{"formula": "NaSr2SbO", "sg": "P4/mmm", "xc": "r²SCAN+rVV10", "DOS effective mass md* of the conduction band [mₑ]": 0.22, "effective DOS Nc (T = 300 K) [per cm³]": 2.6e+18, "energy offset of the second conduction band from the first [eV]": 1.39, "effective mass of a hole (m*h) [mₑ]": 0.20, "density-of-states mass md* for holes [mₑ]": 0.32, "effective density of states in the valence band at 300 K [per cm³]": 4.5e+18}
{"formula": "K₂RuBr₂Cl₄", "sg": "Fmmm", "xc": "r²SCAN+rVV10", "DOS effective mass md* of the conduction band [mₑ]": 7.2, "effective DOS Nc (T = 300 K) [per cm³]": 4.9e+20, "separation between the lowest conduction band and the next one of the same spin [eV]": 0.00, "effective mass of a hole (m*h) [mₑ]": 2.4, "density-of-states mass md* for holes [mₑ]": 3.7, "effective density of states in the valence band at 300 K [per cm³]": 1.8e+20}
{"formula": "Tl₂PaNp₂Se₆", "sg": "C2/m", "xc": "r²SCAN+rVV10", "DOS effective mass md* of the conduction band [mₑ]": 5.6, "effective DOS Nc (T = 300 K) [per cm³]": 3.3e+20, "separation between the lowest conduction band and the next one of the same spin [eV]": 0.01, "density-of-states mass md* for holes [mₑ]": 15, "effective density of states in the valence band at 300 K [per cm³]": 1.4e+21, "splitting between the top valence band and the next same-spin band [eV]": 0.57}
{"formula": "NaFeIn₂F₆", "sg": "Fm3̄m", "xc": "r²SCAN+U", "DOS effective mass md* of the conduction band [mₑ]": 34, "effective DOS Nc (T = 300 K) [per cm³]": 5e+21, "separation between the lowest conduction band and the next one of the same spin [eV]": 0.00, "effective mass of a hole (m*h) [mₑ]": 2.4, "density-of-states mass md* for holes [mₑ]": 5.8, "effective density of states in the valence band at 300 K [per cm³]": 3.5e+20}
{"formula": "Ba₃Ho₄O₉", "sg": "R32", "xc": "DFT-r2SCAN", "DOS effective mass md* of the conduction band [mₑ]": 0.81, "effective DOS Nc (T = 300 K) [per cm³]": 1.8e+19, "energy offset of the second conduction band from the first [eV]": 0.95, "effective mass of a hole (m*h) [mₑ]": 3.2, "density-of-states mass md* for holes [mₑ]": 3.5, "effective density of states in the valence band at 300 K [per cm³]": 1.6e+20}
{"formula": "CsRbNa₂S₂", "sg": "P4mm", "xc": "r²SCAN+rVV10", "DOS effective mass md* of the conduction band [mₑ]": 0.30, "effective DOS Nc (T = 300 K) [per cm³]": 4.2e+18, "energy offset of the second conduction band from the first [eV]": 0.37, "effective mass of a hole (m*h) [mₑ]": 2.2, "density-of-states mass md* for holes [mₑ]": 3.4, "effective density of states in the valence band at 300 K [per cm³]": 1.6e+20}
{"formula": "BaSrB2O5", "sg": "P21/c", "xc": "DFT-r2SCAN", "DOS effective mass md* of the conduction band [mₑ]": 0.51, "effective DOS Nc (T = 300 K) [per cm³]": 9.1e+18, "energy offset of the second conduction band from the first [eV]": 0.15, "effective mass of a hole (m*h) [mₑ]": 11, "density-of-states mass md* for holes [mₑ]": 11, "effective density of states in the valence band at 300 K [per cm³]": 9.7e+20}
{"formula": "Li₄Ta₃NbO₁₂", "sg": "R3", "xc": "DFT-r2SCAN", "DOS effective mass md* of the conduction band [mₑ]": 8.3, "effective DOS Nc (T = 300 K) [per cm³]": 6e+20, "energy offset of the second conduction band from the first [eV]": 0.00, "effective mass of a hole (m*h) [mₑ]": 3.9, "density-of-states mass md* for holes [mₑ]": 6.2, "effective density of states in the valence band at 300 K [per cm³]": 3.9e+20}
{"formula": "NaPF6·H2O", "sg": "Pnna", "xc": "DFT-r2SCAN", "DOS effective mass md* of the conduction band [mₑ]": 0.62, "effective DOS Nc (T = 300 K) [per cm³]": 1.2e+19, "energy offset of the second conduction band from the first [eV]": 1.20, "effective mass of a hole (m*h) [mₑ]": 25, "density-of-states mass md* for holes [mₑ]": 17, "effective density of states in the valence band at 300 K [per cm³]": 1.7e+21}
{"formula": "Ag₂HgSiSe₂S₂", "sg": "C2", "xc": "DFT-r2SCAN", "DOS effective mass md* of the conduction band [mₑ]": 0.17, "effective DOS Nc (T = 300 K) [per cm³]": 1.8e+18, "energy offset of the second conduction band from the first [eV]": 1.96, "effective mass of a hole (m*h) [mₑ]": 1.0, "density-of-states mass md* for holes [mₑ]": 2.1, "effective density of states in the valence band at 300 K [per cm³]": 7.8e+19}
{"formula": "Rb3La2YS6", "sg": "C2/m", "xc": "r²SCAN+rVV10", "DOS effective mass md* of the conduction band [mₑ]": 1.4, "effective DOS Nc (T = 300 K) [per cm³]": 4.3e+19, "energy offset of the second conduction band from the first [eV]": 0.30, "effective mass of a hole (m*h) [mₑ]": 1.3, "density-of-states mass md* for holes [mₑ]": 2.4, "effective density of states in the valence band at 300 K [per cm³]": 9.3e+19}
{"formula": "BaSr₂MgSi₂O₈", "sg": "P3̄m1", "xc": "DFT-r2SCAN", "DOS effective mass md* of the conduction band [mₑ]": 0.43, "effective DOS Nc (T = 300 K) [per cm³]": 7e+18, "energy offset of the second conduction band from the first [eV]": 0.45, "effective mass of a hole (m*h) [mₑ]": 3.8, "density-of-states mass md* for holes [mₑ]": 6.5, "effective density of states in the valence band at 300 K [per cm³]": 4.2e+20}
{"formula": "K₄ZrO₄", "sg": "P1̄", "xc": "DFT-r2SCAN", "DOS effective mass md* of the conduction band [mₑ]": 0.56, "effective DOS Nc (T = 300 K) [per cm³]": 1e+19, "energy offset of the second conduction band from the first [eV]": 1.16, "effective mass of a hole (m*h) [mₑ]": 14, "density-of-states mass md* for holes [mₑ]": 9.7, "effective density of states in the valence band at 300 K [per cm³]": 7.6e+20}
{"formula": "Bi₂Te₂BrCl", "sg": "P3m1", "xc": "r²SCAN+rVV10", "DOS effective mass md* of the conduction band [mₑ]": 0.28, "effective DOS Nc (T = 300 K) [per cm³]": 3.8e+18, "energy offset of the second conduction band from the first [eV]": 0.23, "effective mass of a hole (m*h) [mₑ]": 0.90, "density-of-states mass md* for holes [mₑ]": 1.7, "effective density of states in the valence band at 300 K [per cm³]": 5.6e+19}
{"formula": "KGeVTe₃", "sg": "P2₁/m", "xc": "r²SCAN+rVV10", "DOS effective mass md* of the conduction band [mₑ]": 6.0, "effective DOS Nc (T = 300 K) [per cm³]": 3.7e+20, "separation between the lowest conduction band and the next one of the same spin [eV]": 0.00, "separation between Ec↑ and Ec↓ [eV]": 0.85, "effective mass of a hole (m*h) [mₑ]": 0.82, "density-of-states mass md* for holes [mₑ]": 1.4}
{"formula": "IrClF₄", "sg": "P2₁", "xc": "r²SCAN+rVV10", "DOS effective mass md* of the conduction band [mₑ]": 11, "effective DOS Nc (T = 300 K) [per cm³]": 9.6e+20, "separation between the lowest conduction band and the next one of the same spin [eV]": 0.00, "effective mass of a hole (m*h) [mₑ]": 2.5, "density-of-states mass md* for holes [mₑ]": 3.8, "effective density of states in the valence band at 300 K [per cm³]": 1.8e+20}
{"formula": "Cd3GeBr8", "sg": "R-3m", "xc": "r²SCAN+rVV10", "DOS effective mass md* of the conduction band [mₑ]": 0.33, "effective DOS Nc (T = 300 K) [per cm³]": 4.7e+18, "energy offset of the second conduction band from the first [eV]": 0.37, "effective mass of a hole (m*h) [mₑ]": 2.0, "density-of-states mass md* for holes [mₑ]": 6.8, "effective density of states in the valence band at 300 K [per cm³]": 4.5e+20}
{"formula": "C₄H₁₂Br₄PtS₂", "sg": "P2₁/c", "xc": "r²SCAN+rVV10", "DOS effective mass md* of the conduction band [mₑ]": 2.2, "effective DOS Nc (T = 300 K) [per cm³]": 8.2e+19, "energy offset of the second conduction band from the first [eV]": 0.19, "effective mass of a hole (m*h) [mₑ]": 9.5, "density-of-states mass md* for holes [mₑ]": 11, "effective density of states in the valence band at 300 K [per cm³]": 9.6e+20}
{"formula": "AgCuBrCl₂", "sg": "P1̄", "xc": "r²SCAN+rVV10", "DOS effective mass md* of the conduction band [mₑ]": 14, "effective DOS Nc (T = 300 K) [per cm³]": 1.3e+21, "separation between the lowest conduction band and the next one of the same spin [eV]": 0.04, "effective mass of a hole (m*h) [mₑ]": 5.3, "density-of-states mass md* for holes [mₑ]": 9.4, "effective density of states in the valence band at 300 K [per cm³]": 7.2e+20}
{"formula": "CrCmO₄Cl", "sg": "C2/m", "xc": "DFT-r2SCAN", "DOS effective mass md* of the conduction band [mₑ]": 3.0, "effective DOS Nc (T = 300 K) [per cm³]": 1.3e+20, "separation between the lowest conduction band and the next one of the same spin [eV]": 0.06, "effective mass of a hole (m*h) [mₑ]": 2.0, "density-of-states mass md* for holes [mₑ]": 10, "effective density of states in the valence band at 300 K [per cm³]": 8.1e+20}
{"formula": "lithium periodate", "sg": "P2₁/c", "xc": "DFT-r2SCAN", "DOS effective mass md* of the conduction band [mₑ]": 0.71, "effective DOS Nc (T = 300 K) [per cm³]": 1.5e+19, "energy offset of the second conduction band from the first [eV]": 0.79, "effective mass of a hole (m*h) [mₑ]": 6.5, "density-of-states mass md* for holes [mₑ]": 6.6, "effective density of states in the valence band at 300 K [per cm³]": 4.3e+20}
{"formula": "Na₃P₁₁", "sg": "Pbcn", "xc": "DFT-r2SCAN", "DOS effective mass md* of the conduction band [mₑ]": 2.1, "effective DOS Nc (T = 300 K) [per cm³]": 7.8e+19, "energy offset of the second conduction band from the first [eV]": 0.00, "effective mass of a hole (m*h) [mₑ]": 4.6, "density-of-states mass md* for holes [mₑ]": 5.1, "effective density of states in the valence band at 300 K [per cm³]": 2.9e+20}
{"formula": "C15H13BrCl2N2O3", "sg": "P-1", "xc": "r²SCAN+rVV10", "DOS effective mass md* of the conduction band [mₑ]": 6.2, "effective DOS Nc (T = 300 K) [per cm³]": 3.9e+20, "energy offset of the second conduction band from the first [eV]": 0.06, "effective mass of a hole (m*h) [mₑ]": 20, "density-of-states mass md* for holes [mₑ]": 10, "effective density of states in the valence band at 300 K [per cm³]": 7.9e+20}
{"formula": "LiAgTe", "sg": "F4̄3m", "xc": "DFT-r2SCAN", "DOS effective mass md* of the conduction band [mₑ]": 0.088, "effective DOS Nc (T = 300 K) [per cm³]": 6.5e+17, "energy offset of the second conduction band from the first [eV]": 3.47, "effective mass of a hole (m*h) [mₑ]": 0.42, "density-of-states mass md* for holes [mₑ]": 1.3, "effective density of states in the valence band at 300 K [per cm³]": 3.8e+19}